Calculated properties

Task: estimate the HSE result for Fe on Al's site in amorphous AlN (remark: this method failed its lab check in oxides; a learned potential made the glass; often metastable).
Answer: σ[ε(-1/-2)] over sites, level referenced to the VBM 0.38 eV

Task: estimate the HSE result for an As atom occupying a Ti site in a-TiO (atomic ratio Ti:O = 33.3:66.7) (remark: this method failed its lab check; a learned potential made the glass).
Answer: σ[ε(+1/0)] over sites, level referenced to the VBM 0.13 eV, σ[ε(0/-1)] over sites, level referenced to the VBM 0.44 eV and σ[ε(+1/-1)] over sites, level referenced to the VBM 0.18 eV

Q: What does HSE give for a P atom occupying an Al site in a-LaAlO (atomic ratio La:Al:O = 20:20:60) (remark: this method failed its lab check; a learned potential made the glass)?
A: The σ[ε(0/-1)] over sites, level referenced to the VBM is 0.42 eV and the σ[ε(+2/0)] over sites, level referenced to the VBM is 0.26 eV.